Simulation summary

compound & method & remark & result \\
\hline
GaN covered by a-Zr$_{0.7}$Al$_{0.3}$O$_{1.35}$N$_{0.34}$ & r²SCAN with hybrid band edges & a learned potential made the glass & valence band discontinuity (hole barrier) 0.216 eV \\
film of TcTi on a-Al$_2$O$_3$ & r²SCAN with HSE06 band edges & a learned potential made the glass; doubtful & p-type Schottky barrier 4.357 eV \\
GaN covered by a-Al$_{0.6}$Mg$_{0.4}$O$_{1.3}$ & r²SCAN with hybrid band edges & a learned potential made the glass & valence band discontinuity (hole barrier) 1.918 eV \\
CoTa on amorphous HfO2 & r²SCAN with HSE06 band edges & a learned potential made the glass; doubtful & p-type Schottky barrier 3.97 eV \\
film of largely disordered CaIr on a-Al$_2$O$_3$, interfacial oxygen 2 nm⁻² & r²SCAN with HSE06 band edges & a learned potential made the glass; doubtful & p-type Schottky barrier 5.153 eV \\
4H-SiC covered by a-Zr$_{0.9}$Ga$_{0.1}$O$_{1.95}$ & r²SCAN with hybrid band edges & a learned potential made the glass & valence band discontinuity (hole barrier) 2.12 eV \\
amorphous Al0.6Mg0.4O0.95N0.24 on GaN & r²SCAN with hybrid band edges & a learned potential made the glass & valence band discontinuity (hole barrier) 0.493 eV \\
film of Ca$_3$Zr on a-Al$_2$O$_3$ & r²SCAN with HSE06 band edges & a learned potential made the glass; doubtful & p-type Schottky barrier 4.95 eV \\
monolayer Bi$_2$Se$_3$/TaC (100) interface & r²SCAN+rVV10 with HSE06 band edges & the sheet didn't stay whole; this method failed a lab check: a barrier's change between two contacts, against spectra & p-type Schottky barrier 1.85 eV \\
film of Cu$_3$Pt on a-ZrO$_2$ & r²SCAN with HSE06 band edges & a learned potential made the glass; doubtful & p-type Schottky barrier 3.433 eV \\
film of crystalline NbC on a-ZrO$_2$ & r²SCAN with HSE06 band edges & a learned potential made the glass; doubtful & p-type Schottky barrier 3.679 eV \\
4H-SiC covered by a-B$_{0.5}$Ti$_{0.5}$O$_{1.5}$N$_{0.17}$ & r²SCAN with hybrid band edges & a learned potential made the glass & valence band discontinuity (hole barrier) 1.785 eV \\
film of Ir$_3$Al on a-SiO$_2$ & r²SCAN with HSE06 band edges & a learned potential made the glass; doubtful & p-type Schottky barrier 4.516 eV \\
Zn3Ta on amorphous HfO2 & r²SCAN with HSE06 band edges & a learned potential made the glass; doubtful & p-type Schottky barrier 4.082 eV \\
film of crystalline NbYC$_2$ on a-Al$_2$O$_3$, interfacial oxygen 4.5 nm⁻² & r²SCAN with HSE06 band edges & a learned potential made the glass; doubtful & p-type Schottky barrier 4.752 eV \\
amorphous AlYO3 on 4H-SiC & r²SCAN with hybrid band edges & a learned potential made the glass & valence band discontinuity (hole barrier) 2.58 eV \\